Simulation summary

Cr2SeS3 (P3m1, No. 156) was studied in r²SCAN+rVV10 shifted to the HSE06 gap, where its static refractive index n(0) equals 4.29, its electronic part of the relative permittivity (εel) equals 18.4, its RI at 589 nm equals 4.28, its zero-frequency electronic birefringence Δn(0) equals 1.715, its birefringence Δn at 589 nm equals 1.515 and its direct-transition absorption onset at α = 1 × 10⁴ cm⁻¹ equals 0.73 eV.
a-Al2O3 covered by crystalline HfNb was studied in r2SCAN meta-GGA (remark: a learned potential made the glass; this method failed its lab check), where its metal gate effective work function equals 3.641 eV.
Within r²SCAN+rVV10, Ti3B4(001) [Immm]/La(111) [Fm-3m] is found to have a work of interfacial separation of 2.05 J/m², a minimum distance across the interface d_min of 2.96 angstrom and a contact potential difference Φ(Ti3B4) − Φ(La) of 0.410 eV.
Within HISS+SOC, ZnPbF6(10-10) surface (R-3, No. 148) (film thickness 7.6 Å) is found to have a computed direct band gap of 3.354 eV.
Within DFT (PBEsol), a substitutional O impurity at the Se site (site 3 of 3) in MgCu2SiSe4 (Pmn21, No. 31) (sublattice concentration 1/16) is found to have a substitution energy E_sub of -1.94 eV.
Ba2MgTe3O12 (R-3m, No. 166) was studied in HSE06 hybrid DFT, where its electronic part of the relative permittivity (εel) equals 3.37, its index of refraction equals 1.84, its optical anisotropy Δn equals 0.009, its below-gap reflectance equals 0.087 and its electronic polarizability volume equals 27.6 Å³ per formula unit.
Within r²SCAN+rVV10, F-43m AlAs(110) on Cmc21 Bi2GeO5(100) is found to have a work of interfacial separation of 1.77 J/m², a minimum distance across the interface d_min of 1.77 angstrom and an interface dipole potential of 0.104 eV.
Pd8AuGe2 (C2/m, No. 12) (under biaxial strain of +1.5% in the (001) plane) was studied in DFT (PBEsol), where its volume equals 15.1 Å^3/atom.